First-principles data

[the learned potential PET-MAD] Tl5Mg2Li (No. 123): height above the crystal of the lowest other structure found, in a learned potential at its own relaxed structures = -12 meV per atom